Calculated properties

HSE06 gives inverse Heusler Mn2RuSn (space group F-43m) a unit-cell volume of 256.4 Å³, a number of formula units Z of 4 and a volume per atom of 16.03 Å³.

r2SCAN+rVV10 predicts that MnTiO₃-II has a unit-cell volume (hexagonal axes, 30 atoms) of 316.5 Å³.